Computed values

Pb2SSe (Pmmn) was studied in PET-OMat-S (machine-learned potential), where its volume of the conventional unit cell equals 228.4 Å³ and its number of atoms in the cell equals 8.

GdIrPt3As6 (C2/c) was studied in PBE+U, where its volume of the conventional unit cell equals 873.0 Å³ and its number of atoms in the cell equals 44.